According to HSE06, C4H12N6NiS2 (P21/c) has a calculated band gap of 3.63 eV.

At the r2SCAN+U level, Cu$_2$ZnMnIn$_2$O$_6$ (Pc) shows a volume of 13.3 Å³ per atom.